{"compound": "Ba1 Cu1 La1 O4", "space_group": "I4mm", "system": "(001)-plane biaxial strain: +2%", "method": "r²SCAN", "remark": "without LO-TO splitting", "highest phonon wavenumber at q = 0 (without LO–TO splitting) [cm^-1]": 512}
{"compound": "Pt7 Rh2", "space_group": "Fmmm", "system": "in the unit cell of Co2Pt7", "method": "GGA-PBEsol", "density of states within about 0.2 eV of the Fermi energy [states/eV per atom]": 1.787, "VRH shear modulus G [GPa]": 107.7, "Young's modulus (Voigt–Reuss–Hill average) [GPa]": 292.8, "VRH Poisson's ratio": 0.360, "longitudinal wave velocity of the polycrystalline aggregate [km/s]": 4.905, "S-wave velocity of the polycrystalline material [km/s]": 2.295}
{"compound": "Ba1 C8(001) slab", "space_group": "Fddd", "system": "outermost layer half a plane of Ba, subsurface 8 C", "method": "r²SCAN", "mean specific surface energy [J/m^2]": 0.51, "mean direction-averaged surface stress (tensile positive) [N/m]": 1.0}
{"compound": "Fe3 Pd2", "space_group": "I4/mmm", "method": "MACE-MPA-0 (machine-learned potential)", "largest normal-mode wavenumber at the simulation cell's Brillouin-zone center [cm^-1]": 229.7}
{"compound": "As4 Mo1 Ta4", "space_group": "I4/m", "method": "r²SCAN", "C11 [GPa]": 224, "C12 [GPa]": 128, "C13 [GPa]": 76.4, "C33 [GPa]": 242, "C44 [GPa]": 95.5, "C66 [GPa]": 98.4}
{"compound": "Li2SrNbF8", "space_group": "I-4", "method": "r2SCAN shifted to the HSE06 gap", "refractive index perpendicular to the c axis at 589 nm": 1.52, "refractive index n in the crystallographic c direction at λ = 589 nm": 1.54}
{"compound": "MgAu(100)/TiS3(001) contact", "method": "r2SCAN+rVV10 with HSE06 band edges", "remark": "this method failed a lab check: a barrier's change between two metals on one substrate", "φ_Bn [eV]": 0.36, "φ_Bp [eV]": 0.73}
{"compound": "scheelite-type barium tungstate", "system": "W vacancy defect", "method": "r2SCAN with HSE06 band edges", "number of unpaired electrons (q = +2)": 2, "number of unpaired electrons (q = +1)": 1, "number of unpaired electrons (q = 0)": 0.00, "number of unpaired electrons (q = -1)": 1, "number of unpaired electrons (q = -2)": 2, "number of unpaired electrons (q = -3)": 1}
{"compound": "Ti1 V1 W6", "space_group": "P4/mmm", "method": "r²SCAN", "Bader partial charge averaged over Ti sites [e]": 1.24, "Bader partial charge averaged over V sites [e]": 0.85, "Bader partial charge averaged over W sites [e]": -0.35}
{"compound": "NbAsP", "space_group": "C2/m", "system": "+1.2% shear strain between [001] and [010]", "method": "HSE06", "strain energy per atom [meV atom⁻¹]": 0.888, "shearing stress [GPa]": 1.416}
{"compound": "Cu1 Ni1 Pt2", "space_group": "I4/mmm", "method": "r²SCAN", "N(E_F) with SOC [per eV per atom]": 0.63, "E_coh with spin-orbit coupling [eV atom⁻¹]": 4.83}
{"compound": "In1 Mg1 Sn3", "space_group": "Ama2", "method": "r²SCAN", "remark": "metallic, and in good metals electrons carry most of the heat", "ratio of bulk modulus to shear modulus": 3.38, "longitudinal elastic wave velocity (v_l) [km/s]": 3.09, "transverse elastic wave velocity v_t [km/s]": 1.42, "Debye-averaged speed of sound [km/s]": 1.60, "Debye temperature [K]": 155, "minimum lattice thermal conductivity κ_min [W/m-K]": 0.35}